According to r2SCAN+U fit to orders, AgNiF3 (space group Cmcm) has a Weiss temperature θ from a fit to spin-configuration energies of -46 K.
According to r2SCAN+rVV10 fit to orders, Cr3TeBr6F (space group P3m1) (transition: Curie) has a Weiss temperature θ from a fit to spin-configuration energies of 273 K.
According to r2SCAN fit to orders, monoclinic Mg$_{2}$ZnNi$_{3}$O$_{6}$ (space group C2/m, #12) (transition: Curie) has a Weiss temperature θ from a fit to spin-configuration energies of -454 K, a spin-wave bandwidth from exchange constants fitted to magnetic orderings of 194 meV and a D$_{sw}$ (energy-mapping method) of 680 meV Å².
At the r2SCAN+U+rVV10 fit to orders level, V2O3F (space group Cmcm) shows a Weiss temperature θ from a fit to spin-configuration energies of 89 K. In the lab, V2O3F (rutile, P42/mnm) shows a Curie-Weiss temperature of -70 K.
According to r2SCAN+rVV10 fit to orders, MnCl3 (space group P31) (transition: Curie) has a Weiss temperature θ from a fit to spin-configuration energies of 316 K.
According to r2SCAN fit to orders, monoclinic NaCuFe$_{2}$Se$_{3}$S (space group Cm, #8) (transition: Néel) has a Weiss temperature θ from a fit to spin-configuration energies of -1749 K.
According to r2SCAN+U fit to orders, orthorhombic Cs$_{3}$V$_{2}$Br$_{7}$ (space group Cmmm, #65) (transition: Néel) has a Weiss temperature θ from a fit to spin-configuration energies of -415 K.
According to r2SCAN+U fit to orders, KFeAsO4 (space group R-3) (transition: Néel) has a Weiss temperature θ from a fit to spin-configuration energies of 62 K, a spin-wave bandwidth from exchange constants fitted to magnetic orderings of 23 meV and a spin-wave velocity (total-energy mapping) of 1.7 km s⁻¹.